Formula, Symmetry, Case, Functional, Remark, Result
Cs2ThIBr5, I4mm, -, r2SCAN+rVV10, -, Th NQCC (absolute value) 520 MHz; highest ν_NQR(Th) 156 MHz; I-site Vzz 5.52 ×10²¹ V/m²; ηQ(I) 0.00; I NQCC (absolute value) 91.9 MHz; highest ν_NQR(I) 27.6 MHz
PdCa2P, P21/m, -, DFT-r2SCAN, -, reflectance (λ = 450 nm) 40 %; reflectance (λ = 550 nm) 44 %; reflectance (λ = 633 nm) 41 %; reflectance (λ = 650 nm) 40 %
InAgSc, P63/mmc, -, DFT-r2SCAN, -, enthalpy of formation -0.4 eV per atom
Zn3Au8Ba3, C2/m, -, DFT-r2SCAN, -, orbital-resolved DOS at EF for Ba 5d (eV⁻¹ per Ba atom) 0.47; orbital-resolved DOS at EF for Au 5d (eV⁻¹ per Au atom) 0.053; orbital-resolved DOS at EF for Zn 3d (eV⁻¹ per Zn atom) 0.004
"GaAs (111)A/BaMg2Sb2 (0001) interface, lattice match 2", -, -, r2SCAN+rVV10, -, work per unit area to separate the interface into two free surfaces 0.902 J m-2; shortest distance across the interface 2.73 Å; interface dipole potential 0.647 eV
selenium monosulfide, P1, -, r2SCAN+D4, -, electron band mass 0.87 m₀
Zn2PdSr2, C2/m, -, DFT-r2SCAN, -, width of the hyperbolic frequency range 0.00 eV; avg. Im ε_inter for λ from 800 to 2500 nm 35
Cu2MgIn2S5, Cm, -, r2SCAN with spin–orbit coupling, "The undoped crystal's own electrons and holes change the coefficient by 10 μV/K or more up to 10¹⁹ per cm³ at 600 K and up to 10¹⁹ at 900 K, and the second set's often at heavier doping and lower temperature too. Those values, of which some even have their sign reversed, hang on the gap, and on giving electrons and holes the same relaxation time. r2SCAN usually makes a gap too narrow", intrinsic carrier concentration ni at T = 300 K 3.7e+15 cm^-3; intrinsic carrier concentration ni at T = 600 K 5.5e+17 cm^-3; intrinsic carrier concentration ni at T = 900 K 3.9e+18 cm^-3
PtHf2, I4/mmm, -, DFT-r2SCAN, -, unscreened Drude plasma energy 5.32 eV; minimum Drude plasma frequency over polarization directions 5.25 eV; lowest plasmon energy 15.88 eV; solar absorptance of an opaque sample 41 %; daylight transmittance of a 10 nm film 21 %; width of the hyperbolic frequency range 0.00 eV
Bi2O2Se (101)/Gd3BiO3 (001) interface, -, -, r2SCAN+rVV10 with HSE06 band edges, 4f levels left out, valence-band offset (Bi2O2Se minus Gd3BiO3) -2.23 eV; conduction-band offset (Bi2O2Se minus Gd3BiO3) -1.90 eV
PdAuAl2, P4/mmm, -, TM, -, density of states N(E) averaged over approximately EF ± 0.4 eV 0.238 states/eV per atom; relative total energy (P-3m1 phase taken as zero) -195.7 meV atom⁻¹
ordered LiCl0.75Br0.25, Pm-3m, biaxially strained by -1.2% in the (001) plane, DFT-HSE06, -, ρ_calc 2.540 g cm⁻³; average distance from each atom to its closest neighbor 2.577 Å; minimum distance from Li to its nearest neighbors 2.577 Å; maximum distance from Li to its first-shell neighbors 2.634 Å; strain component in the direction normal to (001) 1.017 %